First-principles data

According to DFT (r2SCAN), Zr5Al3C (space group P6_3/mcm, hexagonal) has a bulk modulus B0 of 109 GPa.

According to HSE06 + spin-orbit coupling, electron carriers in ZnGa2SeS3 (space group P1, triclinic) has a Seebeck coefficient at 900 K and a carrier concentration of 1e+18 cm⁻³ of -455 μV K⁻¹, a Seebeck coefficient at 900 K and a carrier concentration of 1e+19 cm⁻³ of -262 μV K⁻¹ and a Seebeck coefficient at 900 K and a carrier concentration of 1e+20 cm⁻³ of -114 μV K⁻¹.

According to PET-OMat-S (machine-learned potential), HfFePd6 (space group P4/mmm) (remark: not the ground state) has an atomic volume of 15.4 Å^3/atom.

At the DFT (r2SCAN) level, BaLaZrN3 (space group P2_1/m, monoclinic) (at a temperature of 300 K) shows a phonon frequency below which 50% of the heat is carried for a grain size of 100 nm of 72 1/cm and a phonon frequency below which 90% of the heat is carried for a grain size of 100 nm of 319 1/cm.